First-principles data

Within DFT-PBEsol, GaBi (P2/m) is found to have a cell volume (Z = 1) of 50.36 Å³.
SrCaCo8Sn4 (I422) was studied in DFT-r2SCAN, where its cell volume (28 atoms) equals 492.4 Å³.
Pt$_{2}$SiGe$_{3}$ (Pm) was studied in vdW-DF3-opt2, where its cell volume equals 104.2 Å³ and its number of formula units Z equals 1.
orthorhombic cadmium diphosphide was studied in DFT (LDA), where its cell volume equals 266.3 Å³ and its number of atoms in the cell equals 12.
Within DFT-r2SCAN, UPd5Al2 (I4/mmm, no. 139) is found to have a cell volume (16 atoms) of 257.8 Å³.
Within r2SCAN+rVV10, GeIn$_{2}$Te$_{4}$ (R-3m) is found to have a cell volume (hexagonal axes) of 633.3 Å³ and a number of formula units Z of 3.
Within Tersoff (force field), ordered Ge$_{0.2}$Si$_{0.8}$ (R3m) is found to have a cell volume (hexagonal axes) of 615.5 Å³ and a number of atoms in the cell of 30.
Within optB88-vdW, L21 TaNi$_{2}$Al is found to have a cell volume of 213.5 Å³ and a number of formula units Z of 4.
Within r2SCAN+rVV10, GaClF2 (C2/m) is found to have a cell volume of 256.0 Å³ and a number of atoms in the cell of 16.
Within r2SCAN+rVV10, Mg$_{9}$Se$_{8}$I$_{2}$ (P-4m2) is found to have a cell volume (Z = 1) of 534.3 Å³.
Within LAK, CaPbO2S (P4mm) is found to have a cell volume of 96.15 Å³, a number of atoms in the cell of 5 and a volume per atom of 19.23 Å³.
Ta5Ni (P-1) was studied in PET-OMat-S (machine-learned potential), where its cell volume (Z = 1) equals 102.7 Å³.
Within SevenNet-0 (machine-learned potential), K2PbGeO4 (C2) is found to have a cell volume (Z = 2) of 300.6 Å³.
SrPdSiGe$_{2}$ (Fmm2) was studied in DFT-r2SCAN, where its cell volume equals 398.0 Å³, its number of formula units Z equals 4 and its volume per atom equals 19.90 Å³.
LaRh$_{2}$B$_{2}$C (I4/mmm) was studied in DFT-r2SCAN, where its cell volume equals 156.1 Å³ and its number of atoms in the cell equals 12.
BaOsF$_{6}$ (R-3m) was studied in DFT-r2SCAN, where its cell volume (hexagonal axes) equals 354.6 Å³, its number of atoms in the cell equals 24 and its volume per atom equals 14.77 Å³.